r²SCAN+rVV10 predicts that Na3 Pa1 Se6 U2 [C2/m] has a formation energy of -1.54 eV/atom.